beta-silicon nitride [P63/m, No. 176], valence-band holes
functional: PBEsol on HSE06 bands
remark: The power factor isn't converged with the carriers' mesh of wavevectors
density of states mass of all valleys at 300 K: 1.7 m_e
effective density of states at 300 K: 5.4 ×10¹⁹ per cm³
modelled Seebeck coefficient at 1e18 per cm3 at 300 K: 500 μV/K
modelled highest power factor at 300 K: 27 μW/(cm K²)
electronic permittivity: 3.80
static permittivity: 7.7